First-principles data

Crystal, Symmetry, Theory, avg. Bader charge (Ba) [e], avg. Bader charge (Pt) [e], avg. Bader charge (O) [e]
Ba8PtO2, C2/m, r²SCAN+rVV10, 0.61, -1.90, -1.49